formula & symmetry & method & mean atoms-in-molecules (AIM) charge on La [e] & mean atoms-in-molecules (AIM) charge on Pd [e] & mean atoms-in-molecules (AIM) charge on Si [e] \\
\hline
La2Pd6Si & Immm & r2SCAN & 1.62 & -0.66 & 0.71 \\